Calculated properties

r²SCAN+rVV10 shifted to the HSE06 gap predicts that HgAsBr [P21/m] has a theoretical offset of the absorption onset above the band gap of 0.21 eV, a photon energy hν at the 10 per micron onset of direct absorption of 2.89 eV, an optical absorption coefficient for vertical transitions at a wavelength of 589 nm of 1.7 per μm and a photovoltaic efficiency limit of a 0.5 μm film from direct optical transitions of 18.6 %.